Simulation summary

TaNi4Pt (F-43m) / DFT (r2SCAN) / mean atomic volume 12 Å³ per atom